Calculated properties

At the r²SCAN level, magnesium boron nitride in P6_3/m, #176 (600 K) shows a lattice thermal conductivity within one 100 nm grain (a) of 5.2 W/(m K), a lattice thermal conductivity within one 100 nm grain (b) of 5.2 W/(m K) and a lattice thermal conductivity within one 100 nm grain (c) of 4.7 W/(m K).
According to r2SCAN+rVV10, TlAgCuBr3 in P2_1/m, #11 has an energy above hull of 29 meV/atom, a cohesive energy of 2.91 eV/atom, a density of 6.34 g/cm³ and a formation energy with spin-orbit coupling of -0.528 eV/atom.
According to r2SCAN+rVV10, Pd2SnO6 in C2/m, #12 has a bulk modulus of 87 GPa.
At the HSE06+SOC level, hole-type charge carriers in Al2Si2O7 in C2/c, #15 shows a Seebeck coefficient at 600 K (doping 1e+18 per cm³) of 782 μV/K, a Seebeck coefficient at 600 K (doping 1e+19 per cm³) of 584 μV/K, a Seebeck coefficient at 600 K (doping 1e+20 per cm³) of 386 μV/K and a Seebeck coefficient at 600 K (doping 1e+21 per cm³) of 195 μV/K.
At the r²SCAN level, LiMn2Hg in Fm-3m, #225 shows a density of 7.92 g/cm³, an energy above competing phases of 150 meV/atom, a cohesive energy of 2.16 eV/atom and a states at Fermi level of 0.57 per eV per atom.
According to r²SCAN, Sr4InGe3 in Pmm2, #25 has a permittivity at 633 nm (ε1) of 11 and a permittivity at 633 nm (ε2) of 12.
At the r2SCAN+rVV10 level, Cs2PSe5 in P-1 shows an electron density of states mass of 1.8 m_e, an effective density of conduction states at 300 K of 6.1e+19 per cm³, a distance to the next conduction band of 0.40 eV, a hole mass of 2.4 m_e, a hole density of states mass of 3.8 m_e and an effective density of valence states at 300 K of 1.9e+20 per cm³.
At the PBEsol level, TiTa2Nb2N6 in C2/m shows a bulk modulus of 293 GPa.
At the r²SCAN level, BaGeN2 in I-42d shows a hole mass (in the ab plane) of 1.3 m_e and a hole mass (along c) of 1.3 m_e.
According to r²SCAN, Ti2TaAl3 in Cmmm, #65 has a resistivity times mean free path along worst axis of 12.2 ×10⁻¹⁶ Ω m².
According to r2SCAN+rVV10 with HSE06 band edges, 4H SiC(10-10) contacted by Ca(111) (Fm-3m) (remark: this method failed a lab check: a barrier's change between two metals on one substrate) has an electron barrier of 2.07 eV and a hole barrier of 1.07 eV.
At the r²SCAN level, MgScO(BO3) in Pnma shows a highest phonon frequency of 1428 cm-1, a highest longitudinal phonon frequency at gamma of 1428 cm-1, a mean phonon frequency of 497 cm-1, a Debye temperature of the mean phonon frequency of 953 K, a widest phonon gap of 246 cm-1 and a zero point energy of 92.4 meV/atom.
According to HSE06, Na2MnF6 in P-31m, #162 (AFM, alternating (10-10) planes) has a magnetic moment of 0.0 μB per atom.
According to r²SCAN, HfZrBiAs in P-3m1, #164 has a states at the Fermi level per eV per atom of its element (Hf 5d) of 0.49, a states at the Fermi level per eV per atom of its element (Zr 4d) of 0.43, a states at the Fermi level per eV per atom of its element (Bi 6s) of 0.005, a states at the Fermi level per eV per atom of its element (Bi 6p) of 0.038, a states at the Fermi level per eV per atom of its element (As 4s) of 0.001 and a states at the Fermi level per eV per atom of its element (As 4p) of 0.020.
According to r2SCAN+U fit to orders, Monte Carlo, BeMnO2 in Pna2_1, #33 (transition: Néel) has a Néel temperature by the fit to orders of 342 K.
At the r2SCAN with HSE06 band edges level, interstitial Mg in wolframite-type MgMoO4 in P2/c (in the growth that favours it most) (remark: further charges may be stable) shows a formation energy with Fermi level at valence band top (charge +2) of -4.72 eV and a formation energy with Fermi level at valence band top (charge +1) of -1.94 eV.
At the PBEsol level, RbNiSbF6 in P3, #143 shows a volume of 17 Å³ per atom.
According to r2SCAN+rVV10 with HSE06 band edges, a La-on-Ca substitution in Ba2CaBi2 in Cmc2_1, #36 (defect formation energy minimized over growth conditions) has a formation energy with Fermi level at valence band top (charge +1) of 0.04 eV and a formation energy with Fermi level at valence band top (charge 0) of 1.38 eV.
According to HSE06+SOC, hole-type charge carriers in ScInS3 in P2_1/m, #11 has a highest power factor over relaxation time (300 K) of 5.1 ×10¹⁰ W/(m K² s), a highest power factor over relaxation time (600 K) of 12 ×10¹⁰ W/(m K² s) and a highest power factor over relaxation time (900 K) of 22 ×10¹⁰ W/(m K² s).
According to PBEsol, a neutral Ga-site vacancy (site 1 of 3) in Ba2PdZn3Ga4 in P-4m2, #115 (30-atom cell, chemical potentials of the pure elements) has a formation energy of 1.0 eV.
According to r2SCAN+SOC, Na2RhO2F in P-3m1, #164 has a r2SCAN gap with the coupling of 1.82 eV.
At the r²SCAN level, V4Mn3Os in Pmmm, #47 (ISPIN = 1) shows a formation energy of -0.2 eV per atom.
At the HSE06 level, a F self-interstitial in Zr(PO4)F in C2/c, #15 shows a transition level above valence band (0/-1) of 0.87 eV and a transition level below conduction band (0/-1) of 5.27 eV.
According to HSE06, SrCu2Se2 in C2/c, #15 has a calculated smallest direct gap of 1.797 eV and a hole mass (harmonic mean over directions) of 0.509 m_e.